| formula | space group | method | result |
|---|---|---|---|
| Rh-Ga compound RhGa2 | Cmcm | DFT (r2SCAN) | Rh-4d N(E_F) per eV per Rh atom 0.45; Ga-4s N(E_F) per eV per Ga atom 0.050; Ga-4p N(E_F) per eV per Ga atom 0.17 |
| Sc-Zr-Ir compound ScZr2Ir | Immm | DFT (r2SCAN) | Sc-3d N(E_F) per eV per Sc atom 0.52; Zr-4d N(E_F) per eV per Zr atom 0.83; Ir-5d N(E_F) per eV per Ir atom 0.34 |
| Sr4As2N | I4/mmm | r2SCAN+rVV10 | Sr-4d N(E_F) per eV per Sr atom 0.13; As-4s N(E_F) per eV per As atom 0.003; As-4p N(E_F) per eV per As atom 0.93; N-2p N(E_F) per eV per N atom 0.85 |
| Pu-Au-Al compound Pu3Au4Al2 | C2/m | DFT (r2SCAN) | Pu-6d N(E_F) per eV per Pu atom 0.49; Pu-5f N(E_F) per eV per Pu atom 1.35; Au-5d N(E_F) per eV per Au atom 0.061; Al-3p N(E_F) per eV per Al atom 0.51 |